| Crystal | Symmetry | Case | lab value | Theory | Result |
|---|---|---|---|---|---|
| LiSc$_{2}$Zn$_{4}$Al | P4/mmm, no. 123 | - | - | phonons alone in r2SCAN, at 300 K | electron mean free path λ at 300 K (r2SCAN) 9.9 nm |
| Y2CrFe | R3m | - | - | r2SCAN | net magnetic moment μ 0.00 μ_B/atom |
| TiSi$_{2}$C$_{3}$ | P3m1, no. 156 | +0.5% (10-10) biaxial strain | - | r2SCAN | volume per atom 11.3 Å³ per atom |
| SrAuSn | P4/nmm, no. 129 | - | - | SevenNet-l3i5 (machine-learned potential) | K$_{0}$ 35 GPa |
| bcc W(100) grown on SiO$_{2}$(100) [I-42d], lattice match 4 | - | - | - | r2SCAN+rVV10 | shortest film–substrate distance 1.91 angstrom |
| TiTaMo | Cmcm | - | - | r2SCAN | calculated band gap with SOC 0.00 eV |
| Be(OH)2 | P41212 | - | Be(OH)2 (behoite (β), P212121): refractive index = 1.544 (mean or single listed index) | r2SCAN shifted to the HSE06 gap | long-wavelength limit of the optical refractive index n$_{∞}$ 1.56; ε$_{∞}$ 2.43; real part of the complex refractive index at 589 nm 1.57; long-wavelength birefringence 0.003; birefringence Δn at 589 nm 0.003; V-number 92 |
| YNi | Pm-3m | - | - | PBEsol | electron MFP at 300 K 8.319 nm |